We ran HSE06 on a neutral vacancy on the silver sublattice in Pd3AgZn [C2/m] (supercell size: 30 atoms) and found that its density of states within about 0.4 eV of the Fermi level is 0.250 states/eV per atom.

When BaPt3In2 [P6/mmm] is calculated with r²SCAN, the plasma frequency is 5.14 eV, the rms Fermi velocity is 8.90 ×10⁵ m/s, the resistivity times mean free path is 17.5 ×10⁻¹⁶ Ω m², the lowest plasma frequency is 3.17 eV, the highest plasma frequency is 7.68 eV and the resistivity times mean free path along best axis is 8.58 ×10⁻¹⁶ Ω m².